Simulation summary

formula	symmetry	theory	unit cell volume [Å³]	number of atoms in the cell
PbMgZn$_2$Te$_4$	P3m1	DFT (LDA)	253.1	8